First-principles data

Crystal	Symmetry	Functional	Result
HfSnSe4	C2/m	PET-MAD-S 1.6+D3(BJ) (machine-learned potential)	volume of the conventional unit cell 619.3 Å³; number of formula units Z 4; volume per atom 25.80 Å³
monoclinic Cu2MgSiTeSe3	#8	r2SCAN+rVV10	cell volume V (Z = 2) 368.0 Å³
cubic PtAlGe	#216	PBEsol+SOC	unit cell volume 207.0 Å³; number of atoms in the cell 12
Tl3BaMn2F9	P-3m1	r2SCAN+U	volume of the conventional unit cell (Z = 1) 274.2 Å³
cubic LaSn2	#227	r2SCAN	unit cell volume (Z = 8) 688.7 Å³
hexagonal LaAgO2	#194	LDA	unit cell volume (8 atoms) 149.7 Å³
Y2Ga9Sn	P4/mmm	r2SCAN	unit cell volume (Z = 1) 236.2 Å³
ScTaGa	P4/nmm	PBEsol	cell volume 113.7 Å³; number of atoms in the cell 6; volume per atom 18.95 Å³
cubic Ti6AlSb	#200	PBEsol	cell volume 133.4 Å³; number of atoms in the cell 8; volume per atom 16.68 Å³
tetragonal Cd4SnS5	#139	HISS	volume of the conventional unit cell 417.7 Å³; number of formula units Z 2; volume per atom 20.88 Å³
orthorhombic HfMoSi	#62	r2SCAN	unit cell volume (12 atoms) 197.4 Å³
tetragonal Ga4AlSb5	#119	AM05	unit cell volume 578.5 Å³; number of formula units Z 2; volume per atom 28.92 Å³
tetragonal CaGe2S3	#139	r2SCAN	volume of the unit cell 252.9 Å³; number of formula units Z 2; volume per atom 21.07 Å³
BaTlGeH	P3m1	r2SCAN+rVV10	unit cell volume (4 atoms) 96.56 Å³
tetragonal CaLa2Cu2O6	#139	r2SCAN	conventional cell volume (22 atoms) 280.5 Å³; volume per atom 12.75 Å³
monoclinic Ca2Au2Ag3	#12	BEEF-vdW	unit cell volume (Z = 2) 325.5 Å³; volume per atom 23.25 Å³